Calculated properties

Formula  Symmetry  Method  Result
LiBa2Si3  Fddd  HSE06 with spin–orbit coupling  σaa/τ at zero doping and T = 300 K 0.0059 ×10¹⁸ per Ω m s; σaa/τ at zero doping and T = 600 K 0.34 ×10¹⁸ per Ω m s; σaa/τ at zero doping and T = 900 K 1.5 ×10¹⁸ per Ω m s; intrinsic b-axis conductivity per unit relaxation time (σb/τ) at T = 300 K 0.0073 ×10¹⁸ per Ω m s; intrinsic b-axis conductivity per unit relaxation time (σb/τ) at T = 600 K 0.50 ×10¹⁸ per Ω m s; intrinsic b-axis conductivity per unit relaxation time (σb/τ) at T = 900 K 2.3 ×10¹⁸ per Ω m s
Sr2ZnSbP  Cmc21  r2SCAN and r2SCAN+rVV10  ion-clamped dielectric constant 8.68; ionic dielectric constant 7.01; n 2.95; birefringence magnitude 0.326; sub-bandgap reflectance 0.243; electronic polarisability 24.7 Å³ per formula unit